Calculated properties

Within r²SCAN, Zr₃Ni₄Bi₄ (I4̄2m) is found to have a net magnetic moment of 0.00 μB per formula unit.
Cs₄CrSiBr₁₂ (R3̄m) was studied in r2SCAN+rVV10 (remark: another spin order may be lower), where its magnetic moment per formula unit equals 2.66 μB.
Within r2SCAN+rVV10, Cu2HgSiSe4 (I-42m) is found to have a total magnetic moment of 0.00 μB per formula unit.
MoTc₂Ge (P4₂/mmc) was studied in r²SCAN, where its magnetic moment per formula unit equals 0.00 μB.
AcScO₃ (R3m) was studied in r2SCAN+rVV10, where its total magnetic moment equals 0.00 μB per formula unit.
Within r²SCAN, ZrH (R3̄) is found to have a total magnetic moment per formula unit of 0.00 μB.
K4MgP2 (R-3m) was studied in r2SCAN+rVV10, where its net magnetic moment equals 0.00 μB per formula unit.
Y27CuB53 (P-6m2) was studied in r²SCAN, where its magnetic moment equals 0.00 μB/formula unit.